Simulation summary

HSE06 hybrid DFT predicts that the (001) surface of Sc3GeS2 (space group Immm) (22.3 Å film) has a D(E) averaged from about 0.2 eV below to about 0.2 eV above E$_F$ of 0.274 states/eV per atom.
r²SCAN+rVV10 shifted to the HSE06 gap predicts that Ag$_3$CuCl$_8$ (space group C2/m) has a direct absorption edge (α = 10 μm⁻¹) of 1.59 eV and a theoretical maximum power conversion efficiency of a 0.5 μm thick solar cell from direct absorption of 30.4 %.
r2SCAN meta-GGA predicts that LaMg$_2$Sn$_2$ (space group I4/mmm) has an interband contribution to ε$_2$ at 3 eV of 15 and an interband contribution to ε$_2$ at 5 eV of 6.9.
HSE06+SOC gives LaRhC2 (space group P41) an undoped a-axis Seebeck coefficient at room temperature of 148 μV K⁻¹, an undoped a-axis Seebeck coefficient at 600 K of 103 μV K⁻¹, an undoped a-axis Seebeck coefficient at 900 K of 70 μV K⁻¹, a Seebeck tensor component S$_{cc}$ at room temperature without doping of -421 μV K⁻¹, a Seebeck tensor component S$_{cc}$ at 600 K without doping of -275 μV K⁻¹ and a Seebeck tensor component S$_{cc}$ at 900 K without doping of -213 μV K⁻¹.
r2SCAN meta-GGA gives Y$_3$Mg$_3$Au$_2$Al (space group P$\bar{6}$2m) an EFG V$_{zz}$ (Y) of 3.86 ×10²¹ V/m², an electric field gradient asymmetry η at the yttrium nucleus of 0.32, an EFG V$_{zz}$ (Mg) of 0.71 ×10²¹ V/m², an electric field gradient asymmetry η at the magnesium nucleus of 0.14, a modulus of the magnesium nuclear quadrupole coupling e²Qq/h of 3.43 MHz and a highest pure quadrupole resonance frequency of magnesium of 1.02 MHz.
r2SCAN meta-GGA predicts that Cs$_2$Ba(TeO$_3$)$_2$ (space group R$\bar{3}$m) has a mean atomic volume of 24 A^3/atom.
r2SCAN meta-GGA gives Cu$_4$O(PO$_4$)$_2$ (space group Pnma) (for T = 300 K) a 100 × F$_{cubic}$/F$_{harmonic}$ at classical thermal displacements of 15, a percent of heat-carrying phonon scattering due to four-phonon processes of 23 and a coherence contribution to lattice thermal conductivity in percent of 43.
DFT (PBEsol) gives Li$_2$TlAlSe$_4$ (space group I$\bar{4}$) ((001) biaxial strain, ε$_∥$ = -3%, ε$_⊥$ = 0) a static k value of 10.
r2SCAN meta-GGA gives La2Ni3 (space group Cmce) a La 5d projected DOS at the Fermi level (states/eV per La atom) of 0.91, a La 4f projected DOS at the Fermi level (states/eV per La atom) of 0.084 and a Ni 3d projected DOS at the Fermi level (states/eV per Ni atom) of 0.50.
r2SCAN meta-GGA predicts that Hf4IrCu3 (space group Pmmm) has a d$_{NN}$(Hf–Cu) of 2.75 Å and a d$_{NN}$(Hf–Ir) of 2.80 Å.
r2SCAN meta-GGA gives a (010) slab of Ba$_4$AuAg$_2$ (space group C2/m) (film thickness 12.0 Å) a γ$_{surf}$ of 0.5 J/m².
r²SCAN+U gives Li$_2$MnCl$_4$ (space group Imma) an EFG V$_{zz}$ (Mn) of -2.15 ×10²¹ V/m², an electric field gradient asymmetry η at the manganese nucleus of 0.23, a modulus of the manganese nuclear quadrupole coupling e²Qq/h of 17.1 MHz and a highest pure quadrupole resonance frequency of manganese of 5.09 MHz.
HSE06+SOC gives p-type transport in half-Heusler MgCuSb a thermoelectric power at 600 K and a carrier density of 1e+18 cm⁻³ of -1 μV K⁻¹, a thermoelectric power at 600 K and a carrier density of 1e+19 cm⁻³ of -1 μV K⁻¹, a thermoelectric power at 600 K and a carrier density of 1e+20 cm⁻³ of 1 μV K⁻¹ and a thermoelectric power at 600 K and a carrier density of 1e+21 cm⁻³ of 21 μV K⁻¹.
r2SCAN meta-GGA predicts that ScTa2C2 (space group C2/c) (remark: metallic, and in good metals electrons carry most of the heat) has a K/μ of 1.94, a longitudinal wave velocity of 5.71 km s⁻¹, a transverse sound velocity of 3.15 km s⁻¹, an average sound velocity of 3.51 km s⁻¹, a Θ$_D$ of 438 K and a minimum lattice contribution to the thermal conductivity of 1.2 W/(m·K).
r²SCAN with HSE06 band edges gives a Ca vacancy in Sr$_5$CaAl$_2$O$_8$F$_2$ (space group Fmm2) (growth conditions most conducive to defect formation) a defect formation energy with E$_F$ halfway between the VBM and CBM of -1.15 eV.
r2SCAN meta-GGA predicts that LaMoB$_3$ (space group P2$_1$/m) has an elastic constant C$_{11}$ of 353 GPa, an elastic constant C$_{12}$ of 74.4 GPa, an elastic constant C$_{13}$ of 98.1 GPa, an elastic constant C$_{22}$ of 421 GPa, an elastic constant C$_{23}$ of 68.3 GPa and an elastic constant C$_{33}$ of 321 GPa.
r²SCAN+SOC gives Ti2Ru3Sb2 (space group R3m) an energy separation between the VBM and the split-off band of 0.099 eV, a magnitude of the valence-band spin splitting of 3 meV, a spin-splitting coefficient α$_{VB}$ of 0.11 eV Å and a CB spin splitting of 0.00 meV.
DFT-LDA gives ZrNiAuAl (space group P$\bar{3}$m1) a D(E) averaged from about 0.2 eV below to about 0.2 eV above E$_F$ of 0.494 states/eV per atom.
MACE-MPA-0 (machine-learned potential) predicts that LaRh (space group P2$_1$/m) has a mean atomic volume of 24 A^3/atom.
HSE06+BSE predicts that NaZrPO$_5$ (space group C2/c) (+3.6% biaxial strain parallel to (001)) has an E$_B$ of the lowest-lying direct exciton of 1.428 eV, an E$_{opt}$ (first bright exciton) of 4.863 eV, a strong-absorption edge at α = 10 × 10⁴ cm⁻¹ of 4.731 eV, a reflectance R at λ = 589 nm of 9.636 % and a real part of the complex refractive index at 589 nm of 1.900.
r2SCAN meta-GGA predicts that Ba$_3$Ag$_3$Al$_8$ (space group Immm) has a compression modulus of 49 GPa.
HSE03 gives Mn$_{13}$CoIr$_2$ (space group P4/mmm) (remark: doubtful: it relaxed to a cell whose proportions differ from the given one's by over 8%) a calculated band-gap energy of 0.0 eV.
r2SCAN meta-GGA gives AuAsO$_4$ (space group C2/c) an electron density-of-states effective mass of 5.2 mₑ, a N$_C$ (300 K) of 3e+20 per cm³, an energy separation between the two lowest conduction bands of 0.00 eV, a m$_h$* of 2.7 mₑ, a valence-band density-of-states effective mass of 3.5 mₑ and a N$_v$ at room temperature of 1.6e+20 per cm³.
r2SCAN meta-GGA gives the SrVO$_3$–GaN(10$\bar{1}$0) interface an areal energy density of the interface of 0.92 J/m².
r²SCAN+rVV10 gives a-Si$_{0.6}$La$_{0.26}$Al$_{0.14}$O$_{1.8}$ (remark: a learned potential made the glass) a Cahill–Pohl κ$_{min}$ at room temperature of 0.93 W/(m·K), a high-temperature limit of the Cahill-Pohl minimum thermal conductivity of 1.0 W/(m·K), a v$_L$ of 5.07 km s⁻¹ and a transverse sound velocity v$_t$ of 2.85 km s⁻¹.
r²SCAN+rVV10 predicts that a-Te$_{0.58}$Ge$_{0.19}$Se$_{0.12}$Ga$_{0.11}$ (remark: a learned potential made the glass) has a density ρ of 5.26 g/cc.
r2SCAN meta-GGA predicts that Ba2AgGa4Al3 (space group P-4m2) (remark: metallic, and in good metals electrons carry most of the heat) has a K/μ of 1.75, a longitudinal wave velocity of 4.24 km s⁻¹, a transverse sound velocity of 2.42 km s⁻¹, an average sound velocity of 2.68 km s⁻¹, a Θ$_D$ of 282 K and a minimum lattice contribution to the thermal conductivity of 0.63 W/(m·K).
HSE06+SOC gives Bi$_2$Ge$_3$Te$_6$ (space group R$\bar{3}$m) a σ/τ at zero doping and T = 300 K of 0.038 ×10¹⁸ per Ω m s, a σ/τ at zero doping and T = 600 K of 0.79 ×10¹⁸ per Ω m s and a σ/τ at zero doping and T = 900 K of 2.6 ×10¹⁸ per Ω m s.
r²SCAN+D4 predicts that Ge$_4$As$_2$Te$_7$ (space group R$\bar{3}$m) has a mean atomic volume of 27 A^3/atom.
r2SCAN meta-GGA predicts that Mn$_3$CP (space group Cmcm) has a CIE L* of 77, an a* of -1, a CIELAB yellow-blue coordinate b* of 4 and a C* (CIELAB color) of 4.
HSE06 hybrid DFT gives a (100) slab of Sr$_2$TaO$_4$ (space group I4/mmm) (film thickness 6.0 Å) (remark: doubtful: it includes the strain energy of another functional's geometry) a γ$_{surf}$ of 0.9 J/m².
r²SCAN with hybrid band edges predicts that an a-Ta$_{0.8}$Hf$_{0.2}$O$_{2.06}$N$_{0.23}$ gate dielectric on GaN (remark: a learned potential made the glass) has a hole injection barrier of 0.549 eV.